With r2SCAN+rVV10, we obtain for GePt$_{3}$Se$_{5}$ (Pnma) a cell volume V (Z = 4) of 773.6 Å³.